r²SCAN+rVV10 gives YLaSe3 (#59) an E_hull of 51 meV atom⁻¹, a crystal binding energy relative to isolated atoms of 5.57 eV per atom and a mass per unit volume of 5.76 g/cm3.